{"formula": "rhombohedral PtPb4S4Se", "sg": "R-3m", "xc": "rev-vdW-DF2", "formation energy per atom [eV/atom]": -0.5}